DFT results

When VW4Ge (space group I4/mmm) is calculated with r2SCAN, the unit cell volume (Z = 4) is 381.6 Å³.
We ran LDA on NbRhCu4 (space group F-43m, no. 216) and found that its unit cell volume (24 atoms) is 292.2 Å³.
When ErSiS (space group P3m1) is calculated with r2SCAN, the unit cell volume is 244.8 Å³ and the number of formula units Z is 4.
We ran r2SCANh on La16YIr15O48 (space group P-1, no. 2) and found that its unit cell volume is 1022 Å³, its number of atoms in the cell is 80 and its volume per atom is 12.77 Å³.
We ran PBE on NaAg4Bi2 (space group R-3m, no. 166) and found that its unit cell volume (hexagonal axes) is 491.1 Å³ and its number of formula units Z is 3.
We ran r2SCAN+rVV10 on MgAl4 (space group P-3m1, no. 164) and found that its unit cell volume is 85.20 Å³ and its number of formula units Z is 1.
We ran r2SCAN on TiNb5C4 (space group C2/m) and found that its unit cell volume is 257.2 Å³ and its number of atoms in the cell is 20.
When CaAlAs (space group P3m1, no. 156) is calculated with PBEsol, the unit cell volume is 71.77 Å³ and the number of formula units Z is 1.